Simulation summary

AuSn4, slab model of the (010) surface, thickness ≈ 12 Å
functional: HSE06
work function: 4.1 eV

Fe5Pt (Cmmm), (021) surface
functional: r2SCAN
work function: 3.9 eV